Computed values

TbInZrS5 (P21/c) was studied in r2SCAN+rVV10, where its volume equals 21 Å³ per atom.
Within DFT (PBEsol), NbW7 (P4/mmm) (+3.6% uniaxial strain along [110]) is found to have a volume of 16 Å³ per atom.
Within r2SCAN meta-GGA, Al1 N8 Ti7 (Fm-3m, no. 225) is found to have a volume of 9 Å³ per atom.
Within DFT (PBEsol), NbRu3 (P63/mmc) is found to have a volume of 14 Å³ per atom.
hexagonal antiperovskite Ba3NSb (P63/mmc) was studied in optPBE-vdW, where its volume equals 34 Å³ per atom.
As4 Hf2 Ni4 Zr1 (I-42m, no. 121) was studied in DFT (PBEsol), where its volume equals 17 Å³ per atom.
Within SevenNet-0 (machine-learned potential), Al1 C4 W2 Zr1 (C2/m, no. 12) is found to have a volume of 11 Å³ per atom.
Within r2SCAN+rVV10, Tl3La2CeTe6 (C2/m) is found to have a volume of 37 Å³ per atom.